## AgCa2 (#140)
r2SCAN+rVV10 results
volume of the unit cell: 366.0 Å³
number of formula units Z: 4

## TiCu4Be (R3m)
DFT (r2SCAN) results
volume of the unit cell (hexagonal axes): 211.0 Å³
number of formula units Z: 3

## AsLiTe2 (#227)
DFT (r2SCAN) results
volume of the unit cell (64 atoms): 1640 Å³

## cubic lanthanum titanium trioxide
DFT-PBEsol results
volume of the unit cell: 59.64 Å³
number of formula units Z: 1

## VPtAl2 (P4/mmm)
PET-MAD-S 1.6 (machine-learned potential) results
volume of the unit cell: 56.95 Å³
number of atoms in the cell: 4

## Ba4O10Ti3 (#42)
DFT (r2SCAN) results
volume of the unit cell: 951.3 Å³
number of atoms in the cell: 68

## Ge2LaPd (#63)
DFT-PBEsol results
volume of the unit cell: 328.8 Å³
number of atoms in the cell: 16
volume per atom: 20.55 Å³

## Sr3Pd2Bi2S (R-3m)
DFT (r2SCAN) results
volume of the unit cell (hexagonal axes): 697.0 Å³
number of atoms in the cell: 24

## BaCa3Rh6Cu2 (R3m)
DFT-PBEsol results
volume of the unit cell (hexagonal axes): 629.1 Å³
number of formula units Z: 3

## AuLaSn (#186)
MACE-MPA-0 (machine-learned potential) results
volume of the unit cell: 158.4 Å³
number of formula units Z: 2

## Ag6Ba2Ga3 (#189)
DFT (r2SCAN) results
volume of the unit cell: 260.7 Å³
number of formula units Z: 1
volume per atom: 23.70 Å³

## F8Mn3 (#12)
r2SCAN+rVV10 results
volume of the unit cell (22 atoms): 280.9 Å³